DFT results

Crystal	Symmetry	Case	Functional	Remark	Result
YAu8In2	C2/m	-	r²SCAN	-	resistivity × MFP, worst axis 21.1 ×10⁻¹⁶ Ω m²
Ca2PdIn	P4/mmm	-	PET-OMat-S (machine-learned potential)	doubtful: it relaxed to a cell whose proportions differ from the given one's by over 8%	bulk modulus K 42 GPa
Ag3Sn2Ge3P6	I-43m	v_Ag, in the growth that favours it most	r2SCAN with HSE06 band edges	-	E_form (E_F at midgap) 0.09 eV
Fe2RhPt3	Cmmm	-	r²SCAN	-	mean interband ε″ (800–2500 nm) 48
Zn2N	P-3m1	-	r²SCAN	-	formation energy per atom 0.03 eV per atom
Rb2P3	Fmmm	-	r2SCAN+rVV10	-	second-order elastic constant C11 32.4 GPa; second-order elastic constant C12 17.7 GPa; second-order elastic constant C13 9.4 GPa; second-order elastic constant C22 37.4 GPa; second-order elastic constant C23 11.3 GPa; second-order elastic constant C33 30.9 GPa
Pd8GeSb2	C2/m	-	r²SCAN	-	palladium 4d density of states at the Fermi energy per eV per palladium atom 0.25; germanium 4s density of states at the Fermi energy per eV per germanium atom 0.072; germanium 4p density of states at the Fermi energy per eV per germanium atom 0.36; antimony 5s density of states at the Fermi energy per eV per antimony atom 0.059; antimony 5p density of states at the Fermi energy per eV per antimony atom 0.46
tetragonal AgGaS2	-	S_i, in the growth that favours it most	r2SCAN with HSE06 band edges	-	defect formation energy ΔH_D,q (q = +2, E_F = E_V) 1.38 eV; defect formation energy ΔH_D,q (q = +1, E_F = E_V) 1.08 eV; defect formation energy ΔH_D,q (q = 0, E_F = E_V) 1.57 eV; defect formation energy ΔH_D,q (q = -1, E_F = E_V) 4.28 eV; defect formation energy ΔH_D,q (q = -2, E_F = E_V) 6.25 eV